First-principles data

* LiPtBi2 (P-3m1): r2SCAN reflectivity at 450 nm 60 %, reflectivity at 550 nm 66 %, reflectivity at 633 nm 65 %, reflectivity at 650 nm 64 %
* monoclinic AuLa4AsS2 (P2/m): r2SCAN+rVV10 reflectivity at 450 nm 22 %, reflectivity at 550 nm 19 %, reflectivity at 633 nm 27 %, reflectivity at 650 nm 34 %